Computed values

We ran DFT (PBEsol) on Ag4Nb (C2/m, no. 12) and found that its average of the 12 shortest interatomic distances from the Nb site is 2.868 angstrom.